Calculated properties

r2SCAN+D4 predicts that (CO2)(Cl2) (C2/m) has a unit-cell volume of 203.8 Å³ and a number of atoms in the cell of 10.

r2SCAN+U gives La2ZnNiO6 (R-3, #148) a unit cell volume (hexagonal axes, Z = 3) of 345.3 Å³.

r2SCAN+rVV10 predicts that HCoO2 (P21) has a volume of the unit cell of 62.44 Å³ and a number of formula units Z of 2.

DFT (PBE) predicts that cubic TaC has a volume of the conventional unit cell (Z = 4) of 89.84 Å³ and a volume per atom of 11.23 Å³.